TiTaC (C2/m) by DFT-r2SCAN -> Vzz(Ti) 1.52 ×10²¹ V/m², electric field gradient asymmetry η at the titanium nucleus 0.06, magnitude of the Ti quadrupole coupling constant 9.09 MHz, highest ν_NQR(Ti) 1.95 MHz, Vzz(Ta) 10.3 ×10²¹ V/m², electric field gradient asymmetry η at the tantalum nucleus 0.36
hexagonal LaPtSnH2 (P63/mmc) by DFT-r2SCAN -> Vzz(La) -3.15 ×10²¹ V/m², electric field gradient asymmetry η at the lanthanum nucleus 0.00, magnitude of the La quadrupole coupling constant 15.7 MHz, highest ν_NQR(La) 3.36 MHz, Vzz(Sn) 14.4 ×10²¹ V/m², electric field gradient asymmetry η at the tin nucleus 0.00
trigonal SrScRuO6 (P312) by DFT-r2SCAN -> Vzz(Sr) -3.60 ×10²¹ V/m², electric field gradient asymmetry η at the strontium nucleus 0.00, magnitude of the Sr quadrupole coupling constant 26.5 MHz, highest ν_NQR(Sr) 4.42 MHz, Vzz(Sc) 1.07 ×10²¹ V/m², electric field gradient asymmetry η at the scandium nucleus 0.00
orthorhombic Y3Ir2PdIn2Sn (Amm2) by DFT-r2SCAN -> Vzz(Pd) 4.72 ×10²¹ V/m², electric field gradient asymmetry η at the palladium nucleus 0.21, magnitude of the Pd quadrupole coupling constant 75.3 MHz, highest ν_NQR(Pd) 22.4 MHz, Vzz(In) -3.66 ×10²¹ V/m², electric field gradient asymmetry η at the indium nucleus 0.96